First-principles data

orthorhombic Co1 Si1 Ti1(100) slab in Pnma, orthorhombic, outermost layer Co, subsurface Si and, on the other side, outermost layer Ti, subsurface Ti
functional: DFT-r2SCAN
mean surface energy: 2.60 J/m²
mean tensile surface stress averaged over directions: 1.4 N/m

orthorhombic tin monosulfide (SnS) in Cmcm, orthorhombic
functional: HSE06+SOC
undoped Seebeck coefficient (900 K): -379 μV/K

D03 Mg<sub>3</sub>Y in Fm-3m, cubic
functional: DFT-r2SCAN
volume: 24.4 Å³ per atom

HfPt7Ge2 in I4/mmm
functional: DFT-r2SCAN
formation energy: -0.74 eV per atom

orthorhombic Ag1 Ca6 Mg5 in Cmmm, orthorhombic
functional: DFT-r2SCAN
reflectance (450 nm): 56 %
reflectance (550 nm): 57 %
reflectance (633 nm): 60 %
reflectance (650 nm): 62 %

RbSrI2Cl in P4/mmm
functional: r2SCAN+rVV10
energy above hull: 114 meV/atom
cohesive energy: 3.45 eV/atom
density: 3.38 g/cm³
formation energy with spin-orbit coupling: -2.042 eV/atom

tetragonal Ga1 In2 Ru2 in P4/mbm, tetragonal
functional: DFT-r2SCAN
shear modulus: 62.4 GPa
Young's modulus: 165 GPa
Poisson ratio: 0.32
density: 9.60 g/cm³
hydrostatic bulk modulus: 151 GPa
universal anisotropy index: 0.26

Ba2FeGe2O7 in P-421m
functional: r2SCAN+U
remark: without LO-TO splitting
highest zone-center phonon frequency: 836 cm⁻¹

Rb2Cd2Si2O7 in P-31m
functional: DFT-r2SCAN
mean Bader charge (Rb): 0.84 e
mean Bader charge (Cd): 1.36 e
mean Bader charge (Si): 3.29 e
mean Bader charge (O): -1.57 e

tetragonal Gd1 In7 Pt2 in I4/mmm, tetragonal
functional: r2SCAN, with independent particles
film's extinction coefficient k at 193 nm: 1.94
film's refractive index n at 193 nm: 1.05
thickness for an optical density of 3 at 193 nm: 58 nm

monoclinic K1 Li1 O3 Pb1 in P2<sub>1</sub>/m, monoclinic
functional: DFT-r2SCAN
electron density of states mass: 0.48 m_e
effective density of conduction states at 300 K: 8.4e+18 per cm³
distance to the next conduction band: 1.59 eV
hole mass: 6.9 m_e
hole density of states mass: 10 m_e
effective density of valence states at 300 K: 8.2e+20 per cm³

monoclinic Co1 O7 P2 Zn1 in P2<sub>1</sub>/c, monoclinic
functional: DFT-HSE06
computed least direct gap: 4.91 eV

trigonal Ga1 Rh1 Sb3 Y1 in P-3m1, trigonal
functional: r2SCAN+rVV10
density: 7.14 g/cm³
energy above competing phases: 104 meV/atom
cohesive energy: 4.27 eV/atom
states at Fermi level: 0.29 per eV per atom

monoclinic Bi1 Sc3 Se6 in P2<sub>1</sub>/m, monoclinic
functional: DFT-r2SCAN
mean electron effective mass: 1.31 electron masses

triclinic Fe3 Mn1 O24 P6 V2 in P1, triclinic
functional: r2SCAN+U shifted to the HSE06 gap
refractive index at 589 nm (at 32° from c): 1.81
refractive index at 589 nm (at 54° from b): 1.85
refractive index at 589 nm (at 16° from a): 1.90

SrPb4Te5 in Immm, wavelength: 850, thickness: 600, diameter: 5, bias: 1.2, gap: HSE06, bands: hse06
functional: HSE06, with r2SCAN's spin-orbit correction
computed band gap in the photodiode: 0.60 eV